Calculated properties

According to DFT-PBEsol, TaIrCo2 (P4/mmm) has a volume of the conventional unit cell of 50.77 Å³, a number of atoms in the cell of 4 and a volume per atom of 12.69 Å³.
According to r2SCANh, Ru (ruthenium) has a volume of the conventional unit cell (2 atoms) of 26.62 Å³ and a volume per atom of 13.31 Å³.